DFT results

When hexagonal Ti2CTe in P63/mmc is calculated with DFT (r2SCAN), the volume of the unit cell is 120.8 Å³ and the number of atoms in the cell is 8. When cubic NiCu2Zn in Fm-3m is calculated with HISS, the volume of the unit cell is 189.3 Å³ and the number of atoms in the cell is 16. We ran SevenNet-l3i5 (machine-learned potential) on trigonal Ti5Ir7 in P-3m1 and found that its volume of the unit cell is 190.7 Å³ and its number of atoms in the cell is 12. When orthorhombic La2NiO4 in Fmmm is calculated with DFT-PBE, the volume of the unit cell is 379.5 Å³, the number of atoms in the cell is 28 and the volume per atom is 13.55 Å³. We ran DFT-PBEsol on Pb2SnNb3O9 in P4/mmm and found that its volume of the unit cell is 196.6 Å³, its number of atoms in the cell is 15 and its volume per atom is 13.10 Å³. When NiCl2F2 in P4/mbm is calculated with r2SCAN+U+rVV10, the volume of the unit cell (Z = 2) is 168.4 Å³. We ran DFT (r2SCAN) on trigonal Cu3AlO6 in P-3m1 and found that its volume of the unit cell (Z = 1) is 99.00 Å³. We ran DFT (r2SCAN) on EuTa2S6 in P21/c and found that its volume of the unit cell is 825.1 Å³, its number of atoms in the cell is 36 and its volume per atom is 22.92 Å³. When tetragonal Ru4Co5 in I4/mmm is calculated with DFT-PBEsol, the volume of the unit cell (Z = 2) is 207.3 Å³ and the volume per atom is 11.52 Å³. We ran r2SCAN+D3(BJ) on trigonal MoSSe in P3m1 and found that its volume of the unit cell is 229.6 Å³ and its number of formula units Z is 4. When triclinic C12H7Br3O in P-1 is calculated with r2SCAN+rVV10, the volume of the unit cell (46 atoms) is 593.9 Å³ and the volume per atom is 12.91 Å³. We ran PET-OMat-S (machine-learned potential) on Zr3NiN in Cmcm and found that its volume of the unit cell (20 atoms) is 326.4 Å³. We ran DFT (r2SCAN) on perovskite SrIrO3 in Pnma and found that its volume of the unit cell (Z = 4) is 246.0 Å³. We ran DFT-PBEsol on orthorhombic KLi2BO3 in Amm2 and found that its volume of the unit cell (14 atoms) is 204.7 Å³. When zinc blende ZnS is calculated with PBE+D3(BJ), the volume of the unit cell (Z = 4) is 156.0 Å³. When rhombohedral In7As4Sb3 in R3 is calculated with DFT (LDA), the volume of the unit cell (hexagonal axes, Z = 3) is 1274 Å³ and the volume per atom is 30.33 Å³. We ran DFT-PBEsol on rhombohedral PdPt3Te5Se3 in R3 and found that its volume of the unit cell (hexagonal axes) is 793.6 Å³ and its number of atoms in the cell is 36. When orthorhombic ordered EuLaSb0.75As0.25 in Amm2 is calculated with DFT-PBEsol, the volume of the unit cell is 728.1 Å³ and the number of atoms in the cell is 24. We ran DFT-PBEsol on trigonal Ga3Al3Sb5As in P3m1 and found that its volume of the unit cell (Z = 1) is 334.4 Å³. We ran DFT-PBEsol on trigonal CuCoSe2 in P3m1 (remark: not the ground state) and found that its volume of the unit cell (4 atoms) is 78.10 Å³ and its volume per atom is 19.52 Å³. We ran r2SCAN+rVV10 on AlAsCl6 in P-3 and found that its volume of the unit cell is 400.2 Å³ and its number of atoms in the cell is 16. We ran DFT-PBEsol on In3BiSe in P21/m and found that its volume of the unit cell is 290.0 Å³ and its number of formula units Z is 2. We ran HISS on orthorhombic LaCeIr2Ga6 in Amm2 and found that its volume of the unit cell (20 atoms) is 387.4 Å³ and its volume per atom is 19.37 Å³. When Fe6Ge2B in P-62m is calculated with DFT (r2SCAN), the volume of the unit cell is 102.4 Å³, the number of atoms in the cell is 9 and the volume per atom is 11.38 Å³. We ran DFT-PBEsol on tetragonal SrAl2TiO6 in I-42m and found that its volume of the unit cell (20 atoms) is 197.1 Å³. When monoclinic MgAlSiN3 in P21 is calculated with hybrid DFT (HSE06), the volume of the unit cell is 126.0 Å³, the number of atoms in the cell is 12 and the volume per atom is 10.50 Å³. We ran PET-OMat-S (machine-learned potential) on orthorhombic HfWSi in Pnma and found that its volume of the unit cell is 200.0 Å³ and its number of atoms in the cell is 12. We ran DFT-PBEsol on B2 ScAl and found that its volume of the unit cell (2 atoms) is 37.42 Å³. We ran PET-OMat-S (machine-learned potential) on rock-salt TiC in Fm-3m and found that its volume of the unit cell is 81.60 Å³, its number of atoms in the cell is 8 and its volume per atom is 10.20 Å³. We ran DFT-PBEsol on Sr4ZnCuO6 in C2/m and found that its volume of the unit cell is 346.3 Å³, its number of atoms in the cell is 24 and its volume per atom is 14.43 Å³. When orthorhombic (H3O)Fe(AsF6)2F in Pnma is calculated with r2SCAN+U+rVV10, the volume of the unit cell (Z = 4) is 908.8 Å³. We ran DFT (r2SCAN) on La2ZnRuO6 in P21/m and found that its volume of the unit cell (40 atoms) is 503.6 Å³.